- CaPaNi2P2 in P-3m1: r2SCAN ε$_{2}$^inter(3 eV) 11, ε$_{2}$^inter(5 eV) 7.9
- MgCd$_{4}$Se$_{5}$ in #160, under biaxial strain of +1.2% in the (0001) plane: PBEsol cell volume per atom 28.1 Å³ per atom
- Tl$_{2}$MgGeSe$_{4}$ in #121: r2SCAN+rVV10 stiffness coefficient c$_{11}$ 50.1 GPa, stiffness coefficient c$_{12}$ 19.8 GPa, stiffness coefficient c$_{13}$ 18.8 GPa, stiffness coefficient c$_{33}$ 82.7 GPa, stiffness coefficient c$_{44}$ 13.1 GPa, stiffness coefficient c$_{66}$ 11.0 GPa
- DyAgCu$_{4}$ in #216, under biaxial strain of +1% in the (111) plane: PBEsol length of lattice vector a 7.054 angstrom, density 9.927 g/cm^3, mean nearest-neighbour distance 2.606 angstrom, distance from silver to the closest atom in its first coordination shell 2.884 angstrom, longest Ag–neighbour distance in the first coordination sphere 3.065 angstrom, strain perpendicular to the (111) plane -0.970 %; vs experiment: unstrained DyAgCu4 (AuBe5 type, F-43m): a = 7.112 Å (powder, X-ray diffraction)
- Sc$_{5}$HfPd$_{4}$ in #123: r2SCAN ω$_{p}$ 4.56 eV, Fermi-surface rms average of v$_{F}$ 4.68 ×10⁵ m/s, ρ$_{0λ}$ product 11.9 ×10⁻¹⁶ Ω m², smallest principal plasma frequency 2.60 eV, ħω_p (max) 5.27 eV, figure of merit ρλ along the optimal transport axis 9.31 ×10⁻¹⁶ Ω m²
- ScFe$_{4}$B in #191: r2SCAN μ$_{0M}$ 1.30 T, spin polarization ratio at the Fermi level -10 %
- Sc$_{3}$RhInAl$_{2}$Ge$_{2}$ in #38: r2SCAN occupation n_3d per Sc atom 1.9, E$_{F}$-referenced center of mass of the occupied Sc 3d partial DOS -2.31 eV, occupation n_4d per Rh atom 8.4, E$_{F}$-referenced center of mass of the occupied Rh 4d partial DOS -3.19 eV, occupation n_5s per In atom 1.0, E$_{F}$-referenced center of mass of the occupied In 5s partial DOS -6.96 eV
- junction between SrZr$_{0.75}$Sn$_{0.25}$O$_{3}$ and KNbO$_{3}$ on SrZr$_{0.75}$Sn$_{0.25}$O$_{3}$(001): a dielectric-dependent hybrid with spin–orbit coupling (remark: this method failed a lab check: barrier for electrons) conduction band offset of KNbO$_{3}$ with respect to SrZr$_{0.75}$Sn$_{0.25}$O$_{3}$ -2.75 eV
- NiZr12Sn3O32 in I-42m: r2SCAN largest atomic magnetic moment 2.05 μB, μ$_{0M}$ 0.00 T, lowest energy among non-FM spin configurations, referenced to FM -1 meV per magnetic atom
- Sr$_{2}$AuGa$_{7}$(100) slab in #99, outermost layer SrAuGa$_{3}$, subsurface SrGa$_{4}$ and, on the other side, outermost layer SrGa$_{4}$, subsurface SrAuGa$_{3}$: r2SCAN mean E$_{surf}$ 0.81 J/m2, mean tensile surface stress τ (in-plane average) 1.8 N/m
- Ag$_{2}$CaPbBr$_{6}$ in #146: PBEsol static dielectric constant 12.1
- C$_{8}$H$_{2}$I$_{3}$NO$_{4}$Pb in #144: r2SCAN+rVV10 formation enthalpy -0.33 eV per atom
- Cs$_{3}$NbCl$_{8}$ in #186: r2SCAN+rVV10 formation enthalpy -1.97 eV per atom
- ScAs/AlGaSb$_{2}$(001) interface: r2SCAN interface energy E$_{int}$ 0.932 J/m2
- Tl$_{2}$UOF$_{5}$ in #107: r2SCAN+rVV10 m* of holes parallel to the (001) plane 28 m0
- Ti$_{2}$Ni$_{2}$GaSb in #122, point defect V$_{Ni}$, at the defect's most favorable μ limit: r2SCAN with HSE06 band edges defect formation energy E^f for a mid-gap Fermi level 1.35 eV
- tetragonal VWPt14 in #123: r2SCAN cell volume per atom 15.2 Å³ per atom
- tetragonal ZrSiS(001) deposited on orthorhombic Sr$_{2}$SnS$_{4}$(100): r2SCAN+rVV10 shortest interfacial contact distance 3.01 angstrom, interface dipole potential 0.48 eV
- Mn4AsP3 in Pmm2: r2SCAN G 54.0 GPa, Young's modulus (Y) 128 GPa, ν 0.19, density 5.36 g/cm^3, bulk modulus of elasticity 67.7 GPa
- ZrMn$_{3}$Pt$_{12}$ in #123: r2SCAN ω$_{p}$ 4.12 eV, Fermi-surface rms average of v$_{F}$ 3.79 ×10⁵ m/s, ρ$_{0λ}$ product 12.5 ×10⁻¹⁶ Ω m², smallest principal plasma frequency 3.51 eV, ħω_p (max) 4.39 eV, figure of merit ρλ along the optimal transport axis 11.2 ×10⁻¹⁶ Ω m²
- Ti2S in P63/mmc: PBEsol (remark: without LO-TO splitting) ω$_{max}$(Γ) 371 1/cm
- ZrSbSe in #71: HSE06 calculated band gap with SOC 0.00 eV
- PaHf$_{2}$Se$_{6}$ in #12: r2SCAN+rVV10 occupation n_6d per Pa atom 2.6, occupation n_5f per Pa atom 1.7, E$_{F}$-referenced center of mass of the occupied Pa 5f partial DOS -1.69 eV, occupation n_5d per Hf atom 2.6, occupation n_4p per Se atom 4.4, E$_{F}$-referenced center of mass of the occupied Se 4p partial DOS -3.49 eV
- MoSSe on MoTe2: r2SCAN+rVV10 with HSE06 band edges conduction band offset of MoSSe with respect to MoTe$_{2}$ 0.0651 eV